DFT results

trigonal Ir3 Y2 Zr1 [P-3m1]
functional: r²SCAN
absorption cross section per particle volume (C_abs/V) for a small sphere immersed in water, 400 to 700 nm: 19 μm²/μm³
absorption cross section per particle volume (C_abs/V) for a small sphere immersed in water, 700 to 1350 nm: 6.1 μm²/μm³

film of largely disordered TaZn on HfO2
functional: r2SCAN with HSE06 band edges
remark: a learned potential made the glass; doubtful
φBp: 4.191 eV

tetragonal Ru1 Sb2 U1 [P4/nmm]
functional: r²SCAN
optical dielectric constant (real part, 633 nm): -2.5
imaginary relative permittivity (2nk) at 633 nm: 25

perovskite YGaO3 [Pnma]
functional: HSE06
cell length a: 5.535 Å
unit-cell edge length b: 7.546 Å
c: 5.252 Å
D_calc: 6.258 g/cm3
mean nearest-neighbour distance: 2.031 Å
mean interatomic distance between gallium and its 6 nearest neighbouring atoms: 1.991 Å

LaSe(100) [Fm-3m] grown on Mo(100) [Im-3m]
functional: r2SCAN+rVV10
work per unit area to separate the interface into two free surfaces: 2.39 J/m2
shortest film–substrate distance: 2.84 Å
work function difference (film minus the substrate): -1.76 eV

a-As40Ge20Se40
functional: r2SCAN+rVV10
remark: a learned potential made the glass; this method failed its lab check; its conductivities tend to be low
100 K thermal conductivity by the Allen-Feldman (AF) method: 0.147 W/m-K
150 K thermal conductivity by the Allen-Feldman (AF) method: 0.157 W/m-K
200 K thermal conductivity by the Allen-Feldman (AF) method: 0.161 W/m-K
250 K thermal conductivity by the Allen-Feldman (AF) method: 0.163 W/m-K
400 K thermal conductivity by the Allen-Feldman (AF) method: 0.166 W/m-K
500 K thermal conductivity by the Allen-Feldman (AF) method: 0.167 W/m-K

Y2Sc2Se3S [Pm], -1% biaxial strain in the (001) plane
functional: PET-OMat-S (machine-learned potential)
lowest q = 0 optical phonon frequency ν_opt (minus sign if imaginary): 95.75 cm⁻¹

orthorhombic Al1 Co2 La6 [Immm]
functional: r²SCAN
unscreened Drude ħω_p: 1.93 eV
minimum unscreened plasma energy over polarizations: 1.78 eV
lowest plasmon energy ħω_pl: 11.18 eV
−ε1/ε2 at 633 nm: 0.21
αs (opaque sample): 38 %
visible light transmission (VLT) through a 10 nm film: 21 %

monoclinic Ni3 S1 [C2/m], applied [010]–[100] shear of +5.4%
functional: PBEsol+DMFT
highest long-lived on-site d-electron moment in the paramagnetic (PM) phase: 0.184 Bohr magnetons
max. instantaneous d moment: 1.023 Bohr magnetons
quasiparticle mass enhancement factor m*/mb: 1.708

monoclinic Pb1 S3 Sn1 [C2/m], in the BaSnS3 lattice
functional: SevenNet-l3i5 (machine-learned potential)
remark: without LO-TO splitting
highest optical phonon frequency at Γ: 323 cm⁻¹

cubic Au3 Sb4 Y3 [I-43d]
functional: GW (G₀W₀@r2SCAN)
calculated Eg^dir: 1.11 eV
VBM quasiparticle weight Z: 0.78
quasiparticle renormalization factor Z at the CBM: 0.78
calculated Eg^SOC: 0.90 eV
calculated lowest direct bandgap including spin-orbit interaction: 1.00 eV

LaMoO4 [P4/nbm]
functional: r2SCAN+U
D_calc: 5.91 g/cm3

Ag8GaAl2 [C2/m], (112) surface
functional: r²SCAN
γ_surf: 0.89 J/m2

cubic Cr4 Ge1 Se8 [F-43m]
functional: r2SCAN, Reuss's bound at 300 K
BR (300 K, r2SCAN): 51.1 GPa

polar orthorhombic hafnium oxide [Pca21], Y_Hf–La_Hf
functional: HSE06
metastable (0/−1) CTL above the VBM: 1.33 eV
metastable (0/−1) CTL below the CBM: 4.76 eV
metastable (−1/−2) CTL above the VBM: 0.87 eV
metastable (−1/−2) CTL below the CBM: 5.22 eV

monoclinic Cd2 Np1 O6 Pd1 [C2/m]
functional: HSE06
calculated Eg^dir: 2.48 eV

trigonal C3 Nb2 Zr1 [P-3m1]
functional: r²SCAN
D_calc: 7.34 g/cm3
decomposition energy (negative if stable): 5 meV per atom
crystal binding energy relative to isolated atoms: 7.68 eV/atom
Fermi-level density of states: 0.27 per eV per atom

triclinic Ag1 Br6 Ce1 [P-1]
functional: r2SCAN+rVV10
electron mass 4° off the [01−1] direction: 0.44 mₑ
electron mass 4° off the [111] direction: 9.6 mₑ
electron mass 16° off the [1−10] direction: 36 mₑ

orthorhombic potassium triiodomercurate [Pna21]
functional: r2SCAN+rVV10 shifted to the HSE06 gap
refractive index in the long-wavelength limit: 2.09
high-frequency dielectric constant ε∞: 4.37
index of refraction at 589 nm: 2.22
long-wavelength birefringence: 0.105
birefringence Δn at 589 nm: 0.133
Abbe value: 9.2

rhombohedral Bi12 Rh3 V1 [R-3]
functional: r2SCAN+rVV10
net magnetization: 0.00 Bohr magnetons per atom

Li2La2Ti3O10 [I4/mmm], holes
functional: HSE06+SOC
S (600 K, doping 1e+18 cm⁻³): 824 μV K⁻¹
S (600 K, doping 1e+19 cm⁻³): 626 μV K⁻¹
S (600 K, doping 1e+20 cm⁻³): 428 μV K⁻¹
S (600 K, doping 1e+21 cm⁻³): 233 μV K⁻¹

tetragonal Eu1 Ge1 Li2 S4 [I-42m]
functional: r2SCAN and HSE06
remark: signs depend on the cell's orientation
e14: -0.01 C/m2
e36: -0.42 C/m2

tetragonal Ga2 La3 [I4/mmm]
functional: r²SCAN
out-of-plane (c-axis) ρλ product: 26.31 10⁻¹⁶ Ω m²

hexagonal B4 Ir3 Sc1 [P63/m], mobile electrons
functional: r2SCAN+SOC
remark: The undoped crystal's own electrons and holes change the coefficient by 10 μV/K or more up to 10²¹ per cm³ at 300 K, up to 10²¹ at 600 K and up to 10²¹ at 900 K, and the second set's often at heavier doping and lower temperature too. Those values, of which some even have their sign reversed, hang on the overlap, and on giving electrons and holes the same relaxation time. r2SCAN can close a real gap. HSE06 gives these bands no gap
peak τ-scaled power factor σS²/τ at room temperature: 0.55 ×10¹⁰ W/(m K² s)
peak τ-scaled power factor σS²/τ at 600 K: 0.67 ×10¹⁰ W/(m K² s)
peak τ-scaled power factor σS²/τ at 900 K: 1.3 ×10¹⁰ W/(m K² s)

KIn2NpI6 [R3]
functional: r2SCAN+rVV10
enthalpy of formation: -1.06 eV/atom

zinc-blende gallium phosphide, K diffusing interstitially, q = +1
functional: RPA+ on HSE06's orbitals
migration energy Em for 3D transport: 1.23 eV

rhombohedral Cr1 Na1 S1 Se1 [R3m]
functional: r²SCAN
convex hull distance ΔE_hull: 7 meV per atom
crystal binding energy relative to isolated atoms: 3.69 eV/atom
D_calc: 4.01 g/cm3

Co(0001) [P63/mmc] grown on NbN(100) [Fm-3m]
functional: r2SCAN+rVV10
work per unit area to separate the interface into two free surfaces: 2.69 J/m2
shortest film–substrate distance: 2.51 Å
work function difference (film minus the substrate): 1.83 eV

orthorhombic silicon diselenide, point defect As_Si
functional: r2SCAN+rVV10 with HSE06 band edges
ZPL for capture of a valence-band hole (initial charge state -1): 1.47 eV
E_rel (h⁺ capture at q = -1): 0.48 eV
average vibrational quantum for hole capture by a center of charge -1: 21 meV
ΔEb (classical, nonradiative hole capture, q = -1): 0.52 eV
luminescence peak if a centre of charge -1 captures a hole radiatively: 1.00 eV
free-to-bound emission linewidth at room temperature (hole capture in charge state -1): 0.38 eV

Np2O2S [P-3m1]
functional: HSE06
calculated band gap: 2.03 eV

orthorhombic ordered Cd0.5Hg0.25Zn0.25S [Pmm2]
functional: r²SCAN
remark: without LO-TO splitting
highest optical phonon frequency at Γ: 308 cm⁻¹

SrAuZn2Sn [I4mm]
functional: r²SCAN
N(EF): 0.31 per eV per atom